First-principles data

crystal, symmetry, method, remark, ΔE_hull [meV atom⁻¹], density ρ [g/cm³]
KLiNpBr6, P-31c, r2SCAN+U, -, 12, 3.99
NaPrSe2, R-3m, r2SCAN+rVV10, 4f levels left out, 0.0, 4.89